compound; symmetry; functional; result
MgPd₅Zn₂; I4/mmm, no. 139; HSE06; unit cell volume (16 atoms) 236.0 Å³
Ga₄NAs₂P; R3m, no. 160; GFN1-xTB (tight binding); "unit cell volume (hexagonal axes) 499.9 Å³; number of formula units Z 3"
Sr2Cu2ThS5; C2/m; r²SCAN; "unit cell volume 449.2 Å³; number of atoms in the cell 20"
Sn₃HgS₄; P4̄3m, no. 215; GGA-PBEsol; unit cell volume (Z = 1) 248.3 Å³
TlBiS2; P-6m2; PET-OMAD-S (machine-learned potential); "unit cell volume 118.0 Å³; number of atoms in the cell 4"
BaCaW₂O₈; I4̄, no. 82; r²SCAN; "unit cell volume 358.8 Å³; number of formula units Z 2; volume per atom 14.95 Å³"
MnZn2VF10; P21/c; PBE+U; "unit cell volume 374.4 Å³; number of atoms in the cell 28"
platinum ditelluride; P3̄m1, no. 164; r²SCAN+rVV10; "unit cell volume 75.20 Å³; number of atoms in the cell 3"
Sc₆Te₂S; C2/m, no. 12; GGA-PBEsol; "unit cell volume 383.8 Å³; number of formula units Z 2"
AgIn4; C2/m; r²SCAN; "unit cell volume 239.3 Å³; number of atoms in the cell 10"
AsGaAl₂N₄; Pm, no. 6; MACE-MPA-0 (machine-learned potential); "unit cell volume 97.95 Å³; number of formula units Z 1; volume per atom 12.24 Å³"
Ti₂VC₃; P3̄m1, no. 164; mBEEF; "unit cell volume 57.76 Å³; number of atoms in the cell 6"
TaWV₂C₄; C2/m, no. 12; GGA-PBEsol; unit cell volume (Z = 2) 155.4 Å³
VMnFe₄Si₂; P4/mmm, no. 123; r²SCAN; "unit cell volume 89.36 Å³; number of formula units Z 1"
Zn₇Se₂Te₅; R3m, no. 160; PET-MAD-S 1.6 (machine-learned potential); "unit cell volume (hexagonal axes, Z = 3) 1128 Å³; volume per atom 26.85 Å³"
KLiO₂; P6₃/mmc, no. 194; r²SCAN; "unit cell volume 101.9 Å³; number of formula units Z 2"
CSi₂Ge; Pmn2₁, no. 31; GFN1-xTB (tight binding); "unit cell volume 132.4 Å³; number of atoms in the cell 8; volume per atom 16.55 Å³"
Ti₄GeSi; I422, no. 97; r²SCAN; "unit cell volume 189.4 Å³; number of formula units Z 2"
Ga₃In₂As₄Sb; Cm, no. 8; PET-MAD-S 1.6 (machine-learned potential); "unit cell volume 522.4 Å³; number of formula units Z 2"
WV2S4Se2; P3m1; r²SCAN+D3(BJ); "unit cell volume 171.2 Å³; number of atoms in the cell 9"
Ca3Pt4Ga2; C2/m; r²SCAN; "unit cell volume 377.3 Å³; number of atoms in the cell 18; volume per atom 20.96 Å³"
La₂Au₃Si; Pmm2, no. 25; rMS-RPBEl; unit cell volume (Z = 1) 142.0 Å³
C36 TiCo₂; P6₃/mmc, no. 194; r²SCAN; "unit cell volume (Z = 8) 298.8 Å³; volume per atom 12.45 Å³"
Sr16GeV7O32; P-1; r²SCAN+U; "unit cell volume 739.8 Å³; number of atoms in the cell 56"
SiGe; P3m1; PET-OMat-S (machine-learned potential); "unit cell volume 351.4 Å³; number of formula units Z 8"
Cu₄Si₂S₄TeSe; Cm, no. 8; PBEsol+D3; "unit cell volume 447.7 Å³; number of formula units Z 2"
HfRe2Si; Fm-3m; r²SCAN; "unit cell volume 242.7 Å³; number of formula units Z 4; volume per atom 15.17 Å³"
Y₂AlSi₂; Immm, no. 71; HSE06; unit cell volume (10 atoms) 202.4 Å³
Ca2HfTiSb4; P2/m; r²SCAN; "unit cell volume 217.6 Å³; number of formula units Z 1; volume per atom 27.21 Å³"
vanadium(V) oxide; P2₁/c, no. 14; SevenNet-l3i5+D3(BJ) (machine-learned potential); unit cell volume (Z = 2) 210.0 Å³
ZrRh₅; Cmmm, no. 65; r²SCAN; unit cell volume (Z = 2) 177.0 Å³
rock-salt ZnO; Fm-3m; LDA; "unit cell volume 74.98 Å³; number of formula units Z 4; volume per atom 9.372 Å³"